Simulation summary

Crystal & Symmetry & Method & Remark & Result \\
\hline
SrMgRu2O8 & #164 & DFT (r2SCAN) & - & molecular-field ordering temperature 19 K; Curie–Weiss temperature -58 K; total magnon bandwidth W_mag 9.9 meV; maximum magnon velocity 6.4 km/s; minimum spin-wave velocity 0.44 km/s \\
BaLa2CoO5 & #71 & DFT (r2SCAN) & - & molecular-field ordering temperature 271 K; Curie–Weiss temperature -266 K; total magnon bandwidth W_mag 49 meV; maximum magnon velocity 29 km/s; minimum spin-wave velocity 0.78 km/s \\
V2PtN & #166 & DFT (r2SCAN) & The state that began with all its spins parallel has lost its moments, and lies 5.4 meV per spin above this order in r2SCAN, which is far less than parallel spins do in the model. So its spins don't follow the model, and none of these values can be relied on & molecular-field ordering temperature 243 K; total magnon bandwidth W_mag 186 meV \\
Ti3MnNi2Al3 & #189 & DFT (r2SCAN) & - & molecular-field ordering temperature 57 K; total magnon bandwidth W_mag 186 meV \\